DFT results

At the r²SCAN level, SrRuAl4 (Pmma) shows a zz component of the Sr electric-field-gradient tensor in its principal axis system of -4.26 ×10²¹ V/m², a η of the EFG at Sr of 0.80, a size of the Sr NMR quadrupolar coupling CQ of 31.4 MHz, a Sr NQR frequency ν_NQR (highest line) of 4.95 MHz, a zz component of the Ru electric-field-gradient tensor in its principal axis system of 2.53 ×10²¹ V/m² and a η of the EFG at Ru of 0.23.